Within DFT-r2SCAN, cubic AuZr2S4 [#227] is found to have a CIE 1976 lightness of 67, a redness (a*) of 3, a colour coordinate b* of 0.00 and a CIELAB chroma C* of 3.
Within DFT-r2SCAN, tetragonal La5Cu [#123] is found to have a CIE 1976 lightness of 83, a redness (a*) of 0.00, a colour coordinate b* of -3 and a CIELAB chroma C* of 3.
Within DFT-r2SCAN, cubic MgPdAgZn [#216] is found to have a CIE 1976 lightness of 95, a redness (a*) of -8, a colour coordinate b* of 41 and a CIELAB chroma C* of 41.
monoclinic Ca3HfZr2As6 [#12] was studied in DFT-r2SCAN, where its CIE 1976 lightness equals 70, its redness (a*) equals 5, its colour coordinate b* equals 17 and its CIELAB chroma C* equals 18.
Within DFT-r2SCAN, cubic LaYIrPd [#216] is found to have a CIE 1976 lightness of 74, a redness (a*) of 5, a colour coordinate b* of 1 and a CIELAB chroma C* of 5.
CuAgAu3 [C2/m] was studied in DFT-r2SCAN, where its CIE 1976 lightness equals 85, its redness (a*) equals 2, its colour coordinate b* equals 11 and its CIELAB chroma C* equals 11.
Within DFT-r2SCAN, orthorhombic VFeNiRu [#47] is found to have a CIE 1976 lightness of 85, a redness (a*) of -1, a colour coordinate b* of 0.00 and a CIELAB chroma C* of 1.
Within DFT-r2SCAN, La2PdAu3 [Pmm2] is found to have a CIE 1976 lightness of 68, a redness (a*) of 9, a colour coordinate b* of -5 and a CIELAB chroma C* of 10.
Within DFT-r2SCAN, hexagonal PdBi [#194] is found to have a CIE 1976 lightness of 86, a redness (a*) of 1, a colour coordinate b* of 8 and a CIELAB chroma C* of 8.
orthorhombic LaAuInGa2 [#44] was studied in DFT-r2SCAN, where its CIE 1976 lightness equals 81, its redness (a*) equals 1, its colour coordinate b* equals 2 and its CIELAB chroma C* equals 2.
orthorhombic LaIrSi2 [#63] was studied in DFT-r2SCAN, where its CIE 1976 lightness equals 74, its redness (a*) equals -1, its colour coordinate b* equals 8 and its CIELAB chroma C* equals 8.
Within DFT-r2SCAN, orthorhombic TiIr [#38] is found to have a CIE 1976 lightness of 78, a redness (a*) of 1, a colour coordinate b* of 0.00 and a CIELAB chroma C* of 1.
hexagonal Pt2Te [#194] was studied in DFT-r2SCAN, where its CIE 1976 lightness equals 83, its redness (a*) equals 2, its colour coordinate b* equals 7 and its CIELAB chroma C* equals 7.
monoclinic Ca4PdGe [#15] was studied in DFT-r2SCAN, where its CIE 1976 lightness equals 77, its redness (a*) equals 0.00, its colour coordinate b* equals 5 and its CIELAB chroma C* equals 5.
Zr3Al [Pmmn] was studied in DFT-r2SCAN, where its CIE 1976 lightness equals 80, its redness (a*) equals 1, its colour coordinate b* equals 1 and its CIELAB chroma C* equals 1.
Within DFT-r2SCAN, TaVIrPt [Pmmm] is found to have a CIE 1976 lightness of 80, a redness (a*) of -2, a colour coordinate b* of 0.00 and a CIELAB chroma C* of 2.
Within DFT-r2SCAN, tetragonal Zr2Pd9Ge [#123] is found to have a CIE 1976 lightness of 82, a redness (a*) of -3, a colour coordinate b* of -1 and a CIELAB chroma C* of 4.
Within DFT-r2SCAN, Hf2ZrIrAu2Ga3 [Amm2] is found to have a CIE 1976 lightness of 75, a redness (a*) of -2, a colour coordinate b* of 2 and a CIELAB chroma C* of 3.
Mg4PdPt [C2/m] was studied in DFT-r2SCAN, where its CIE 1976 lightness equals 82, its redness (a*) equals 2, its colour coordinate b* equals 4 and its CIELAB chroma C* equals 5.
Within DFT-r2SCAN, cubic WCrMnGa [#216] is found to have a CIE 1976 lightness of 80, a redness (a*) of -2, a colour coordinate b* of -4 and a CIELAB chroma C* of 4.
Ir5Zn [P4/mmm] was studied in DFT-r2SCAN, where its CIE 1976 lightness equals 87, its redness (a*) equals -2, its colour coordinate b* equals 1 and its CIELAB chroma C* equals 2.
Within DFT-r2SCAN, tetragonal Co2NiPdN [#123] is found to have a CIE 1976 lightness of 77, a redness (a*) of 1, a colour coordinate b* of 8 and a CIELAB chroma C* of 8.
Within DFT-r2SCAN, tetragonal Sc2Pd8Te [#123] is found to have a CIE 1976 lightness of 82, a redness (a*) of -3, a colour coordinate b* of 4 and a CIELAB chroma C* of 5.
Within DFT-r2SCAN, monoclinic YMg5Au6 [#10] is found to have a CIE 1976 lightness of 92, a redness (a*) of -1, a colour coordinate b* of 4 and a CIELAB chroma C* of 4.
Within DFT-r2SCAN, tetragonal Y5RhSe4 [#139] is found to have a CIE 1976 lightness of 55, a redness (a*) of 19, a colour coordinate b* of -11 and a CIELAB chroma C* of 22.
monoclinic La4AgSe2S [#10] was studied in r2SCAN+rVV10, where its CIE 1976 lightness equals 58, its redness (a*) equals 31, its colour coordinate b* equals 2 and its CIELAB chroma C* equals 31.
monoclinic Gd6C3Cl5 [#12] was studied in DFT-r2SCAN, where its CIE 1976 lightness equals 54, its redness (a*) equals -1, its colour coordinate b* equals 3 and its CIELAB chroma C* equals 3.
Ta5RuPt4 [P4/mmm] was studied in DFT-r2SCAN, where its CIE 1976 lightness equals 81, its redness (a*) equals -1, its colour coordinate b* equals 4 and its CIELAB chroma C* equals 4.
orthorhombic Ca2LaCu2Zn2Si4 [#71] was studied in DFT-r2SCAN, where its CIE 1976 lightness equals 71, its redness (a*) equals 2, its colour coordinate b* equals -9 and its CIELAB chroma C* equals 9.
Within DFT-r2SCAN, monoclinic Ca4Ga2Ge5 [#10] is found to have a CIE 1976 lightness of 75, a redness (a*) of -5, a colour coordinate b* of -2 and a CIELAB chroma C* of 5.
Within DFT-r2SCAN, SrSc2In3 [P4/mmm] is found to have a CIE 1976 lightness of 79, a redness (a*) of -2, a colour coordinate b* of 6 and a CIELAB chroma C* of 7.
orthorhombic Zn3Ga2Al3 [#63] was studied in DFT-r2SCAN, where its CIE 1976 lightness equals 93, its redness (a*) equals -1, its colour coordinate b* equals -1 and its CIELAB chroma C* equals 2.